Calculated properties

r²SCAN+rVV10 predicts that CeSrK₂Se₄ (P2/m, No. 10) (at 600 K) has a median speed (heat carriers along the best direction) of 1.4 km/s and a median lifetime (heat carriers along the best direction) of 5.0 ps. DFT (r2SCAN) gives K2Pd(SO4)2 (P-1) (at 300 K) a median speed (heat carriers along the worst direction) of 1.2 km/s. DFT (r2SCAN) gives YLaO₂Se (P2₁/m, No. 11) (at 600 K) a median speed (heat carriers along the worst direction) of 1.9 km/s and a median lifetime (heat carriers along the worst direction) of 8.2 ps. r²SCAN+rVV10 predicts that MoTe₂ (P2₁/m, No. 11) (at 300 K) has a median speed (heat carriers along the worst direction) of 1.3 km/s and a median lifetime (heat carriers along the worst direction) of 67 ps. r²SCAN+rVV10 gives β-InSe (P63/mmc) (at 600 K) a median speed (heat carriers along the best direction) of 1.3 km/s and a median lifetime (heat carriers along the best direction) of 19 ps. DFT (r2SCAN) gives CaSiTeO₆ (P312, No. 149) (at 600 K) a median speed (heat carriers along the best direction) of 3.1 km/s and a median lifetime (heat carriers along the best direction) of 4.5 ps. DFT (r2SCAN) gives SbB3O6 (C2) (at 300 K) a median speed (heat carriers along the best direction) of 3.5 km/s. DFT (r2SCAN) gives VRbO₃ (Pbcm, No. 57) (at 300 K) a median speed (heat carriers along the best direction) of 3.2 km/s. DFT (r2SCAN) predicts that PbLiP₃O₉ (P1̄, No. 2) (at 300 K) has a median speed (heat carriers) of 2.1 km/s. r²SCAN+rVV10 predicts that 1T-ZrTe2 (P-3m1) (at 600 K) has a median speed (heat carriers along the best direction) of 1.5 km/s and a median lifetime (heat carriers along the best direction) of 8.7 ps. DFT (r2SCAN) predicts that ordered Mg₀.₅Hg₀.₅S (Pmc2₁, No. 26) (at 300 K) has a median speed (heat carriers along the worst direction) of 1.1 km/s and a median lifetime (heat carriers along the worst direction) of 14 ps. DFT (r2SCAN) gives La₃O₄Br (Cmcm, No. 63) (at 300 K) a median speed (heat carriers along the best direction) of 1.5 km/s and a median lifetime (heat carriers along the best direction) of 5.4 ps.